{"compound": "AgBaNaS2", "space_group": "I-4m2, No. 119", "method": "HSE06", "conventional cell volume (10 atoms) [Å³]": 235.3}
{"compound": "B2 AgSc", "method": "r²SCAN", "conventional cell volume (2 atoms) [Å³]": 40.00}